DFT results

- C4H10TeS2Br4 [P1]: r2SCAN+rVV10 electron density of states mass 6.2 m_e, effective density of conduction states at 300 K 3.9e+20 per cm³, distance to the next conduction band 0.04 eV, hole mass 5.2 m_e, hole density of states mass 8.2 m_e, effective density of valence states at 300 K 5.9e+20 per cm³
- CaMg14CoO16 [P4/mmm]: r2SCAN+U electron density of states mass 21 m_e, effective density of conduction states at 300 K 2.4e+21 per cm³, distance to the next conduction band of its spin 0.91 eV, hole mass 13 m_e, hole density of states mass 12 m_e, effective density of valence states at 300 K 9.8e+20 per cm³